DFT results

| Crystal | Symmetry | Theory | Estimated depth of Ce³⁺'s 5d level below the conduction band [eV] |
|---|---|---|---|
| calcium scandium silicate | Ia-3d, no. 230 | r2SCAN+U, at the ground state's structure | 1.00 |
| GdInBr6 | C2 | r2SCAN+U, at the ground state's structure | 0.05 |